DFT results

tetragonal AsKLi2S4 (I-42m) was studied in r²SCAN shifted to the HSE06 gap, where its E_onset (direct absorption, α = 1/μm) equals 3.72 eV, its calculated excess of the optical onset over the energy gap equals 0.76 eV, its E_onset (direct absorption, α = 10/μm) equals 4.28 eV, its absorption coefficient at 589 nm from direct transitions equals 0.00 per μm and its photovoltaic efficiency limit of a 0.5 μm film from direct optical transitions equals 0.9 %. Within r²SCAN shifted to the HSE06 gap, orthorhombic Li2MnS4Si (Pna2_1) is found to have an E_onset (direct absorption, α = 1/μm) of 4.14 eV, a calculated excess of the optical onset over the energy gap of 0.31 eV, an E_onset (direct absorption, α = 10/μm) of 4.58 eV, an absorption coefficient at 589 nm from direct transitions of 0.00 per μm and a photovoltaic efficiency limit of a 0.5 μm film from direct optical transitions of 0.0 %. Within r²SCAN+rVV10 shifted to the HSE06 gap, Mg3MnSe4 (Pmn21) is found to have an E_onset (direct absorption, α = 1/μm) of 3.47 eV, a calculated excess of the optical onset over the energy gap of 0.05 eV, an E_onset (direct absorption, α = 10/μm) of 4.03 eV, an absorption coefficient at 589 nm from direct transitions of 0.00 per μm and a photovoltaic efficiency limit of a 0.5 μm film from direct optical transitions of 1.4 %. monoclinic AgCs3F8Rb4 (C2/m) was studied in r²SCAN shifted to the HSE06 gap, where its E_onset (direct absorption, α = 1/μm) equals 6.67 eV, its calculated excess of the optical onset over the energy gap equals 1.72 eV, its E_onset (direct absorption, α = 10/μm) equals 7.25 eV, its absorption coefficient at 589 nm from direct transitions equals 0.00 per μm and its photovoltaic efficiency limit of a 0.5 μm film from direct optical transitions equals 0.0 %. Within r²SCAN+rVV10 shifted to the HSE06 gap, tetragonal Br2Cl4Cs2Se (I4/mmm) is found to have an E_onset (direct absorption, α = 1/μm) of 3.12 eV, a calculated excess of the optical onset over the energy gap of 0.40 eV, an E_onset (direct absorption, α = 10/μm) of 3.19 eV, an absorption coefficient at 589 nm from direct transitions of 0.00 per μm and a photovoltaic efficiency limit of a 0.5 μm film from direct optical transitions of 2.8 %. Within r²SCAN shifted to the HSE06 gap, tetragonal Ba2FO3Tm (P4/nmm) (remark: 4f levels left out) is found to have an E_onset (direct absorption, α = 1/μm) of 5.52 eV, a calculated excess of the optical onset over the energy gap of 0.53 eV, an E_onset (direct absorption, α = 10/μm) of 6.37 eV, an absorption coefficient at 589 nm from direct transitions of 0.00 per μm and a photovoltaic efficiency limit of a 0.5 μm film from direct optical transitions of 0.0 %. hexagonal I3Mo (P6_3/mcm) was studied in r²SCAN+U+rVV10 shifted to the HSE06 gap, where its E_onset (direct absorption, α = 1/μm) equals 2.86 eV, its calculated excess of the optical onset over the energy gap equals 0.28 eV, its E_onset (direct absorption, α = 10/μm) equals 3.17 eV, its absorption coefficient at 589 nm from direct transitions equals 0.00 per μm and its photovoltaic efficiency limit of a 0.5 μm film from direct optical transitions equals 5.6 %. Within r²SCAN+rVV10 shifted to the HSE06 gap, monoclinic ClHgO4Tc (C2/m) is found to have an E_onset (direct absorption, α = 1/μm) of 3.86 eV, a calculated excess of the optical onset over the energy gap of 0.16 eV, an E_onset (direct absorption, α = 10/μm) of 4.26 eV, an absorption coefficient at 589 nm from direct transitions of 0.00 per μm and a photovoltaic efficiency limit of a 0.5 μm film from direct optical transitions of 0.1 %. triclinic C12H15ClO3 (P-1) was studied in r²SCAN+rVV10 shifted to the HSE06 gap, where its E_onset (direct absorption, α = 1/μm) equals 4.07 eV, its calculated excess of the optical onset over the energy gap equals 0.06 eV, its E_onset (direct absorption, α = 10/μm) equals 4.07 eV, its absorption coefficient at 589 nm from direct transitions equals 0.00 per μm and its photovoltaic efficiency limit of a 0.5 μm film from direct optical transitions equals 0.0 %. orthorhombic C3H5N (Pnma) was studied in r²SCAN+rVV10 shifted to the HSE06 gap, where its E_onset (direct absorption, α = 1/μm) equals 8.00 eV, its calculated excess of the optical onset over the energy gap equals 0.34 eV, its E_onset (direct absorption, α = 10/μm) equals 8.26 eV, its absorption coefficient at 589 nm from direct transitions equals 0.00 per μm and its photovoltaic efficiency limit of a 0.5 μm film from direct optical transitions equals 0.0 %. Within r²SCAN+rVV10 shifted to the HSE06 gap, triclinic Br6HU (P-1) is found to have an E_onset (direct absorption, α = 1/μm) of 3.24 eV, a calculated excess of the optical onset over the energy gap of 0.51 eV, an E_onset (direct absorption, α = 10/μm) of 3.57 eV, an absorption coefficient at 589 nm from direct transitions of 0.00 per μm and a photovoltaic efficiency limit of a 0.5 μm film from direct optical transitions of 2.6 %. triclinic C24H14O4 (P-1) was studied in r²SCAN+rVV10 shifted to the HSE06 gap, where its E_onset (direct absorption, α = 1/μm) equals 3.83 eV, its calculated excess of the optical onset over the energy gap equals 0.35 eV, its E_onset (direct absorption, α = 10/μm) equals 4.33 eV, its absorption coefficient at 589 nm from direct transitions equals 0.00 per μm and its photovoltaic efficiency limit of a 0.5 μm film from direct optical transitions equals 0.5 %. Within r²SCAN+U shifted to the HSE06 gap, monoclinic CrLi4O6Ta (C2) is found to have an E_onset (direct absorption, α = 1/μm) of 5.02 eV, a calculated excess of the optical onset over the energy gap of 0.16 eV, an E_onset (direct absorption, α = 10/μm) of 5.15 eV, an absorption coefficient at 589 nm from direct transitions of 0.00 per μm and a photovoltaic efficiency limit of a 0.5 μm film from direct optical transitions of 0.0 %. Within r²SCAN shifted to the HSE06 gap+SOC, BiNF3 (C2/c) is found to have an E_onset (direct absorption, α = 1/μm) of 5.87 eV, a calculated excess of the optical onset over the energy gap of 0.01 eV, an E_onset (direct absorption, α = 10/μm) of 6.06 eV, an absorption coefficient at 589 nm from direct transitions of 0.00 per μm and a photovoltaic efficiency limit of a 0.5 μm film from direct optical transitions of 0.0 %. Within r²SCAN shifted to the HSE06 gap, monoclinic Bi4I2O5 (P2_1) is found to have an E_onset (direct absorption, α = 1/μm) of 3.48 eV, a calculated excess of the optical onset over the energy gap of 0.27 eV, an E_onset (direct absorption, α = 10/μm) of 3.83 eV, an absorption coefficient at 589 nm from direct transitions of 0.00 per μm and a photovoltaic efficiency limit of a 0.5 μm film from direct optical transitions of 1.3 %. monoclinic C8H14INO2Si (P2_1) was studied in r²SCAN+rVV10 shifted to the HSE06 gap, where its E_onset (direct absorption, α = 1/μm) equals 3.48 eV, its calculated excess of the optical onset over the energy gap equals 0.12 eV, its E_onset (direct absorption, α = 10/μm) equals 5.38 eV, its absorption coefficient at 589 nm from direct transitions equals 0.00 per μm and its photovoltaic efficiency limit of a 0.5 μm film from direct optical transitions equals 1.1 %.